Calculated properties

crystal	symmetry	method	remark	result
orthorhombic CuPdS₂	Pmna	r²SCAN	-	volume of the conventional unit cell 146.8 Å³; number of formula units Z 2
BaSrTa2Ir2	P4mm	r²SCAN	-	conventional cell volume 162.9 Å³; number of formula units Z 1
orthorhombic Al₂PdTi₃	Cmmm	EAM (force field)	doubtful: it relaxed to a cell whose proportions differ from the given one's by over 8%	volume of the unit cell 205.0 Å³; number of atoms in the cell 12
monoclinic GeHf₂O₈Ti	Pm	MACE-MPA-0 (machine-learned potential)	-	unit cell volume (Z = 1) 138.2 Å³; volume per atom 11.51 Å³